BeSn2Te4Zn (C2/m, #12) / DFT-PBEsol / shortest distance from Be to its first shell of neighbours: 2.703 Å / longest distance from Be to its first shell of neighbours: 2.739 Å